[DFT (r2SCAN)] amorphous 39.2SnO₂–17.6Ga₂O₃–30.1ZnO–13.1In₂O₃ (mol%) (remark: a learned potential made the glass): static dielectric constant = 13.245